According to r2SCAN, Li2CaCo2N2 (Cmmm) has a calculated least direct gap of 0.19 eV.

At the PBE level, Sr2UTe3 (C2/m) shows a density of 6.29 g/cm³, an energy above competing phases of 129 meV/atom, a cohesive energy of 4.01 eV/atom and a states at Fermi level of 0.74 per eV per atom.